First-principles data

Task: estimate the DFT (r2SCAN) result for Na6OTe2 (Fm-3m, No. 225).
Answer: unit cell volume 891.2 Å³, number of atoms in the cell 36 and volume per atom 24.76 Å³

Q: What does HSE06+D3 give for BiSeBr (P21/m, No. 11)?
A: The unit cell volume is 196.3 Å³, the number of atoms in the cell is 6 and the volume per atom is 32.72 Å³.

Task: estimate the DFT (r2SCAN) result for AcRuSb2 (P4/nmm, No. 129).
Answer: unit cell volume (Z = 2) 216.8 Å³

Task: estimate the CHGNet 0.3.0 (machine-learned potential) result for Cu (Fm-3m, No. 225).
Answer: unit cell volume (4 atoms) 47.32 Å³

Task: estimate the hybrid DFT (HSE06) result for Nb3VCN2 (Immm, No. 71).
Answer: unit cell volume (Z = 2) 158.4 Å³

Task: estimate the DFT (r2SCAN) result for CuGeSiP3 (Cm).
Answer: unit cell volume 221.6 Å³, number of formula units Z 2 and volume per atom 18.47 Å³

Task: estimate the DFT (r2SCAN) result for Y2ScAl (P4mm, No. 99).
Answer: unit cell volume (Z = 1) 105.5 Å³ and volume per atom 26.37 Å³

Q: What does MS-PBEl give for Ta4Pd (Fmmm)?
A: The unit cell volume is 341.4 Å³ and the number of atoms in the cell is 20.

Task: estimate the DFT (r2SCAN) result for InAl2GaAs2Sb2 (Pm, No. 6).
Answer: unit cell volume 218.4 Å³ and number of formula units Z 1

Q: What does r2SCAN+rVV10 give for Tl2AgTaS4 (C2/c, No. 15)?
A: The unit cell volume (Z = 4) is 855.4 Å³.

Q: What does PET-OMat-S (machine-learned potential) give for KCo2S2 (I4/mmm, No. 139) (remark: doubtful: it relaxed to a cell whose proportions differ from the given one's by over 8%)?
A: The unit cell volume (Z = 2) is 178.8 Å³ and the volume per atom is 17.88 Å³.

Task: estimate the hybrid DFT (HSE06) result for Ta8SiC3 (P-3m1, No. 164).
Answer: unit cell volume (Z = 1) 176.6 Å³ and volume per atom 14.72 Å³

Task: estimate the MACE-MPA-0 (machine-learned potential) result for Ru4IrPtNi2Al8 (Fmm2, No. 42).
Answer: unit cell volume (64 atoms) 854.0 Å³

Task: estimate the DFT (r2SCAN) result for InGaAl2N4 (Pm, No. 6).
Answer: unit cell volume 189.1 Å³, number of formula units Z 2 and volume per atom 11.82 Å³

Task: estimate the r2SCAN+rVV10 result for CaLaSe2 (P4/mmm, No. 123).
Answer: unit cell volume 108.5 Å³, number of atoms in the cell 4 and volume per atom 27.12 Å³

Task: estimate the LAK result for zinc-blende GaN (F-43m).
Answer: unit cell volume (Z = 4) 94.51 Å³